First-principles data

At the a learned potential, on a structure that the potential relaxed and DFT didn't level, LiY2SbO6 (space group P21/c) shows a volume after relaxation with a machine-learning interatomic potential instead of DFT of 11.58 Å³/atom, a MLIP formation energy (MLIP-relaxed structure, no DFT relaxation) of -3.012 eV/atom and a MLIP energy above competing phases (MLIP-relaxed structure, no DFT relaxation) of 28 meV per atom.
At the r2SCAN level, Gd₂Zr₂O₅Se₂ (space group I4/mmm) shows a per-atom electron population of the occupied Gd(5d) states of 1.5, a band center ε_5d − E_VBM of occupied Gd states of -3.25 eV, a per-atom electron population of the occupied Gd(4f) states of 7.1, a band center ε_4f − E_VBM of occupied Gd states of -4.59 eV, a per-atom electron population of the occupied Zr(4d) states of 1.8 and a band center ε_4d − E_VBM of occupied Zr states of -5.10 eV.
At the r2SCAN level, Sc₂GeO₅ (space group C2/c) (absolute temperature 300 K) shows a grain-interior phonon thermal conductivity parallel to a at 100 nm grain size of 5.5 W/m·K, a κ_L along b in a single 100 nm grain of 4.9 W/m·K and a lattice thermal conductivity κ_L of an individual 100 nm crystallite along the c axis of 5.3 W/m·K.
At the r2SCAN level, the barium aluminum oxide BaAl₂O₄ (space group Ama2) shows an average ε_∞ of 2.869 and a directionally averaged long-wavelength refractive index of 1.694. Experimentally, BaAl2O4 (P63) has a refractive index of 1.683 (at 589 nm).
According to HSE06 with spin–orbit coupling, conduction electrons in Sr₂Mg(BO₃)₂ (space group C2/m) has a thermopower S with 1e+18 carriers/cm³ at 300 K of -424 μV/K, a thermopower S with 1e+19 carriers/cm³ at 300 K of -232 μV/K, a thermopower S with 1e+20 carriers/cm³ at 300 K of -80 μV/K and a thermopower S with 1e+21 carriers/cm³ at 300 K of -33 μV/K.
According to r2SCAN+rVV10 shifted to the HSE06 gap, the copper technetium chloride CuTcCl₆ (space group C2/m) has a computed onset–gap separation (E_onset − E_gap) of 0.36 eV, a direct-transition absorption onset at α = 10 × 10⁴ cm⁻¹ of 3.29 eV, a direct absorption coefficient at 589 nm of 0.00 per μm and an ideal PCE at 0.5 μm absorber thickness (direct transitions only) of 12.7 %.
According to r2SCAN, the La-Rh-Sn compound La₂Rh₃Sn₅ (space group Ibam) has an rms displacement of Sn along the a axis at 298 K of 0.087 Å, a root mean square displacement (RMSD) of Sn along the crystallographic b axis at 298 K of 0.088 Å and a root-mean-square displacement of tin along the c axis at 298 K of 0.087 Å.
According to r2SCAN, the aluminum titanium oxide Al₂TiO₅ (space group Cmc2₁) (remark: signs depend on the cell's orientation) has a SHG coefficient d31 of 3.05 pm/V, a SHG coefficient d33 of 0.87 pm/V and a SHG coefficient d32 of 0.53 pm/V.
According to r2SCAN+rVV10, the hafnium titanium telluride HfTiTe₃ (space group P2₁/m) has a cell volume per atom of 26.5 Å³/atom.
According to r2SCAN+rVV10, the indium aluminum selenide InAlSe₃ (space group Cmc2₁) (absolute temperature 300 K) has a phononic part of the thermal conductivity of 2.9 W/m·K, a lattice thermal conductivity without isotope scattering of 3.0 W/m·K, a phonon thermal conductivity κ_ph in grains of size 100 nm of 1.8 W/m·K, a lattice contribution to the thermal diffusivity of 2.0 mm²/s, a volumetric heat capacity at constant volume of 1.50 MJ/(m³ K) and an anharmonic phonon linewidth as a percentage of phonon frequency (weighted by heat capacity) of 2.1.
According to r2SCAN+rVV10, against HSE06's band edges, interstitial Na (Naᵢ) in dehydroxylated pyrophyllite (Al₂Si₄O₁₁) (space group P1̄) has a donor ionisation energy (E_C − E_D) of 1.03 eV and a trap depth of the deepest defect level, relative to the nearest band edge of 1.03 eV.
At the r2SCAN with spin–orbit coupling level, CuGaTe2 (space group P3m1) (remark: The undoped crystal's own electrons and holes change the coefficient by 10 μV/K or more up to 10²⁰ per cm³ at 300 K, up to 10²¹ at 600 K and up to 10²¹ at 900 K, and the second set's often at heavier doping and lower temperature too. Those values, of which some even have their sign reversed, hang on the overlap, and on giving electrons and holes the same relaxation time. r2SCAN can close a real gap) shows a S_a (undoped, 300 K) of -40 μV/K, a S_a (undoped, 600 K) of -66 μV/K, a S_a (undoped, 900 K) of -74 μV/K, a Seebeck tensor component S_cc at 300 K without doping of -53 μV/K, a Seebeck tensor component S_cc at 600 K without doping of -92 μV/K and a Seebeck tensor component S_cc at 900 K without doping of -106 μV/K.
According to r2SCAN+rVV10, TaN(101̄0) (P6̄m2) on bcc V(100) has an ideal work of separation (W_sep) of 5.10 J m⁻², a d_min (film–substrate) of 1.87 Å and a Φ(TaN) − Φ(V) of 1.55 eV.
At the r2SCAN+rVV10 level, CsCuHgCl4 (space group P21/m) shows an energy above the hull (EAH) of 32 meV per atom, a cohesive energy per atom of 2.80 eV/atom, a D_calc of 4.83 g/cm³ and a heat of formation with spin-orbit effects included of -1.235 eV/atom.
At the WC level, the (1 0 0) face of Sr-Au-Al compound SrAu₂Al₂ (space group P4/nmm) (8.9-Å-thick slab) shows a DOS near E_F (about ±0.2 eV) of 0.478 states/eV per atom.
At the r2SCAN level, wurtzite-kesterite Cu₂ZnSiS₄ shows an average static dielectric constant of 8.8, an average polar optical phonon (POP) energy of 42 meV and an average phonon energy of 29 meV.